r2SCAN+rVV10 gives LaGaSe2 (Cm) a band gap pressure coefficient of -29.7 meV/GPa, a calculated derivative of the band gap with respect to ln V of 1.84 eV, a calculated volume deformation potential of the minimum direct band gap of 2.50 eV and a bulk modulus (K) of 62.0 GPa.
r2SCAN+rVV10 gives orthorhombic Sr2BiGaTe5 (Cmc21) a band gap pressure coefficient of -10.1 meV/GPa, a calculated derivative of the band gap with respect to ln V of 0.36 eV, a calculated volume deformation potential of the minimum direct band gap of 0.64 eV and a bulk modulus (K) of 35.6 GPa.
r2SCAN+rVV10 gives triclinic C10H14N2O4S (P-1) a band gap pressure coefficient of -81.6 meV/GPa, a calculated derivative of the band gap with respect to ln V of 0.70 eV, a calculated volume deformation potential of the minimum direct band gap of 0.30 eV and a bulk modulus (K) of 8.6 GPa.
r2SCAN+U predicts that NdNiB5O10 (P21/c) (remark: 4f levels left out; 4f moments left out) has a band gap pressure coefficient of 14.4 meV/GPa, a calculated derivative of the band gap with respect to ln V of -2.36 eV, a calculated volume deformation potential of the minimum direct band gap of -3.52 eV, a slope of ln(magnetic moment) vs. ln(volume) of -0.02 and a bulk modulus (K) of 163 GPa.
r2SCAN+U predicts that rhombohedral NiRuF6 (R-3) has a band gap pressure coefficient of -5.1 meV/GPa, a calculated derivative of the band gap with respect to ln V of 0.19 eV, a calculated volume deformation potential of the minimum direct band gap of 0.07 eV, a slope of ln(magnetic moment) vs. ln(volume) of 0.06 and a bulk modulus (K) of 38.3 GPa.
r²SCAN gives trigonal Sr2LaF7 (P3m1) a band gap pressure coefficient of 44.6 meV/GPa, a calculated derivative of the band gap with respect to ln V of -3.90 eV, a calculated volume deformation potential of the minimum direct band gap of -4.19 eV and a bulk modulus (K) of 87.3 GPa.
r2SCAN+rVV10 gives cubic barium chloride a band gap pressure coefficient of 15.1 meV/GPa, a calculated derivative of the band gap with respect to ln V of -0.52 eV, a calculated volume deformation potential of the minimum direct band gap of -0.52 eV and a bulk modulus (K) of 34.4 GPa. In the lab, BaCl2 (Pnma) shows a bulk modulus of 47.2 GPa.
r2SCAN+rVV10 gives triclinic KC6O3NH2Cl2 (P-1) a band gap pressure coefficient of -103 meV/GPa, a calculated derivative of the band gap with respect to ln V of 0.93 eV, a calculated volume deformation potential of the minimum direct band gap of 0.82 eV and a bulk modulus (K) of 9.1 GPa.
r²SCAN predicts that orthorhombic Cs2AgF4 (Cmce) has a band gap pressure coefficient of -106 meV/GPa, a calculated derivative of the band gap with respect to ln V of 3.25 eV, a calculated volume deformation potential of the minimum direct band gap of 4.08 eV, a slope of ln(magnetic moment) vs. ln(volume) of 0.11 and a bulk modulus (K) of 30.5 GPa.
r2SCAN+rVV10 gives Lu2CCl2 (R-3m) a band gap pressure coefficient of -27.2 meV/GPa, a calculated derivative of the band gap with respect to ln V of 0.98 eV, a calculated volume deformation potential of the minimum direct band gap of 0.98 eV and a bulk modulus (K) of 36.0 GPa.
r²SCAN gives B2CS (I-42d) a band gap pressure coefficient of -3.6 meV/GPa, a calculated derivative of the band gap with respect to ln V of 0.80 eV, a calculated volume deformation potential of the minimum direct band gap of 0.84 eV and a bulk modulus (K) of 220 GPa.
r2SCAN+rVV10 gives orthorhombic TlF (thallium fluoride) (Pbcm) a band gap pressure coefficient of -140 meV/GPa, a calculated derivative of the band gap with respect to ln V of 3.03 eV, a calculated volume deformation potential of the minimum direct band gap of 2.79 eV and a bulk modulus (K) of 21.6 GPa. Measurements on TlF (Pbcm) find a bulk modulus of 19.1 GPa.
r2SCAN+U gives CrAsO4 (Cmcm) a band gap pressure coefficient of 21.8 meV/GPa, a calculated derivative of the band gap with respect to ln V of -2.37 eV, a calculated volume deformation potential of the minimum direct band gap of -2.37 eV, a slope of ln(magnetic moment) vs. ln(volume) of 0.12 and a bulk modulus (K) of 109 GPa.
r2SCAN+rVV10 gives Cs2SeCl6 (Fm-3m) a band gap pressure coefficient of -120 meV/GPa, a calculated derivative of the band gap with respect to ln V of 1.92 eV, a calculated volume deformation potential of the minimum direct band gap of 1.20 eV and a bulk modulus (K) of 16.1 GPa.
r2SCAN+U gives monoclinic Sr2La2Cr3MoO12 (C2/m) a band gap pressure coefficient of -12.4 meV/GPa, a calculated derivative of the band gap with respect to ln V of 2.27 eV, a calculated volume deformation potential of the minimum direct band gap of 1.82 eV, a slope of ln(magnetic moment) vs. ln(volume) of 0.32 and a bulk modulus (K) of 182 GPa.
r2SCAN+rVV10 gives orthorhombic Ba4OSe3 (Pmm2) a band gap pressure coefficient of -61.1 meV/GPa, a calculated derivative of the band gap with respect to ln V of 2.49 eV, a calculated volume deformation potential of the minimum direct band gap of 2.49 eV and a bulk modulus (K) of 40.7 GPa.
r²SCAN predicts that tetragonal Sn3O4 (tritin tetroxide) (P42/mbc) has a band gap pressure coefficient of 4.8 meV/GPa, a calculated derivative of the band gap with respect to ln V of -0.31 eV, a calculated volume deformation potential of the minimum direct band gap of -0.94 eV and a bulk modulus (K) of 64.2 GPa.
r2SCAN+rVV10 predicts that Bi4GeSe7 (P-3m1) has a band gap pressure coefficient of -142 meV/GPa, a calculated derivative of the band gap with respect to ln V of 4.69 eV, a calculated volume deformation potential of the minimum direct band gap of 4.69 eV and a bulk modulus (K) of 33.1 GPa.
r²SCAN predicts that triclinic Mg4SnN4 (P-1) has a band gap pressure coefficient of 9.5 meV/GPa, a calculated derivative of the band gap with respect to ln V of -1.12 eV, a calculated volume deformation potential of the minimum direct band gap of -1.12 eV and a bulk modulus (K) of 118 GPa.
r²SCAN predicts that orthorhombic AgZnPS4 (Pna21) has a band gap pressure coefficient of -34.9 meV/GPa, a calculated derivative of the band gap with respect to ln V of 1.44 eV and a bulk modulus (K) of 41.1 GPa.
r²SCAN predicts that monoclinic SrZn2F6 (C2/m) has a band gap pressure coefficient of 23.6 meV/GPa, a calculated derivative of the band gap with respect to ln V of -1.49 eV, a calculated volume deformation potential of the minimum direct band gap of -1.87 eV and a bulk modulus (K) of 63.2 GPa.
r2SCAN+rVV10 predicts that rhombohedral Rb3CuS2 (R-3c) has a band gap pressure coefficient of 129 meV/GPa, a calculated derivative of the band gap with respect to ln V of -2.74 eV, a calculated volume deformation potential of the minimum direct band gap of -2.74 eV and a bulk modulus (K) of 21.2 GPa.
r²SCAN predicts that SrMgB2O5 (P21/c) has a band gap pressure coefficient of 84.8 meV/GPa, a calculated derivative of the band gap with respect to ln V of -6.66 eV, a calculated volume deformation potential of the minimum direct band gap of -6.62 eV and a bulk modulus (K) of 78.5 GPa.
r2SCAN+rVV10 gives orthorhombic Ba2ZnBiSb (Cmc21) a band gap pressure coefficient of 55.4 meV/GPa, a calculated derivative of the band gap with respect to ln V of -1.75 eV, a calculated volume deformation potential of the minimum direct band gap of -1.75 eV and a bulk modulus (K) of 31.7 GPa.
r2SCAN+rVV10 predicts that monoclinic SrAl2SnS6 (C2/c) has a band gap pressure coefficient of 22.7 meV/GPa, a calculated derivative of the band gap with respect to ln V of -1.27 eV, a calculated volume deformation potential of the minimum direct band gap of -0.76 eV and a bulk modulus (K) of 56.1 GPa.
r²SCAN gives CsCr5Se8 (C2/m) a band gap pressure coefficient of -31.2 meV/GPa, a calculated derivative of the band gap with respect to ln V of 1.59 eV, a calculated volume deformation potential of the minimum direct band gap of 0.65 eV, a slope of ln(magnetic moment) vs. ln(volume) of 0.41 and a bulk modulus (K) of 51.1 GPa.
r²SCAN gives NaCu(SO4)F (C2/c) a band gap pressure coefficient of -34.7 meV/GPa, a calculated derivative of the band gap with respect to ln V of 1.78 eV, a slope of ln(magnetic moment) vs. ln(volume) of 0.06 and a bulk modulus (K) of 51.4 GPa.
r²SCAN predicts that monoclinic Ag2In2SnS6 (C2/m) has a band gap pressure coefficient of -341 meV/GPa, a calculated derivative of the band gap with respect to ln V of 8.44 eV and a bulk modulus (K) of 24.7 GPa.
r2SCAN+rVV10 gives tetragonal Ba3CaSe4 (P4/mmm) a band gap pressure coefficient of -50.1 meV/GPa, a calculated derivative of the band gap with respect to ln V of 2.13 eV, a calculated volume deformation potential of the minimum direct band gap of 2.13 eV and a bulk modulus (K) of 42.5 GPa.
r2SCAN+U predicts that BaV(AsO4)2 (C2/m) has a band gap pressure coefficient of -9.9 meV/GPa, a calculated derivative of the band gap with respect to ln V of 0.51 eV, a calculated volume deformation potential of the minimum direct band gap of 0.30 eV, a slope of ln(magnetic moment) vs. ln(volume) of 0.14 and a bulk modulus (K) of 51.5 GPa.
r²SCAN predicts that skutterudite CeFe4P12 has a band gap pressure coefficient of 9.9 meV/GPa, a calculated derivative of the band gap with respect to ln V of -1.67 eV, a calculated volume deformation potential of the minimum direct band gap of -2.24 eV and a bulk modulus (K) of 169 GPa. In the lab, it shows a bulk modulus of 162 GPa (filled skutterudite, high-pressure X-ray diffraction).
r²SCAN predicts that tetragonal Cu2MnHfS4 (I-42m) has a band gap pressure coefficient of -12.8 meV/GPa, a calculated derivative of the band gap with respect to ln V of 0.95 eV, a calculated volume deformation potential of the minimum direct band gap of 0.88 eV, a slope of ln(magnetic moment) vs. ln(volume) of 0.11 and a bulk modulus (K) of 74.8 GPa.